Computed values

When BaSrCdAsP [Cmc21] is calculated with r2SCAN+SOC, the valence-band spin-orbit splitting Δ_SO is 0.15 eV, the VB spin splitting is 0.00 meV, the valence-band spin-splitting constant is 0.13 eV Å and the SOC-induced conduction-band spin splitting is 0.00 meV.

We ran r2SCAN+SOC on K2NaTaTe4 [I-42m] and found that its valence-band spin-orbit splitting Δ_SO is 0.44 eV, its VB spin splitting is 0.00 meV, its valence-band spin-splitting constant is 0.10 eV Å, its SOC-induced conduction-band spin splitting is 0.00 meV and its coefficient α of the linear-in-k spin splitting in the conduction band is 0.14 eV Å.

When ZnInGaSe2S2 [P1] is calculated with r2SCAN+SOC, the valence-band spin-orbit splitting Δ_SO is 0.23 eV, the VB spin splitting is 2 meV, the valence-band spin-splitting constant is 0.13 eV Å, the SOC-induced conduction-band spin splitting is 1 meV and the coefficient α of the linear-in-k spin splitting in the conduction band is 0.13 eV Å.

We ran r2SCAN+SOC on Zn2PI [I-42d] and found that its valence-band spin-orbit splitting Δ_SO is 0.42 eV, its VB spin splitting is 0.00 meV and its SOC-induced conduction-band spin splitting is 0.00 meV.